{"formula": "CuAu-ordered copper aluminum sulfide", "case": "at 300 K", "xc": "r2SCAN", "lattice thermal conductivity [W/m·K]": 11, "lattice contribution to thermal conductivity in the isotopically pure limit [W/m·K]": 11, "phonon thermal conductivity κ_ph in grains of size 100 nm [W/m·K]": 4.9, "lattice thermal diffusivity [mm²/s]": 5.6, "constant-volume volumetric heat capacity ρc_v [MJ/(m³ K)]": 1.96, "heat-capacity-weighted phonon–phonon linewidth in per cent of frequency": 2.7}